Calculated properties

Q: What does r²SCAN give for the Ti$_{2}$Al$_{2}$C (0001) surface [#164] (remark: on (0001), next to Al)?
A: The r2SCAN final-state (FS) energy of H$_{2}$ split into neighbouring adsorbates is 0.04 eV.